Simulation summary

As2CdSn2 in I41/amd, (116) face by r2SCAN+rVV10 => surface energy γ 0.53 J m⁻²
antifluorite Rb2O in Fm-3m, (111) surface, ending in Rb over O by r2SCAN+rVV10 (remark: The ionisation energy lies outside the usual range, so it may be wrong) => surface energy γ 0.28 J m⁻²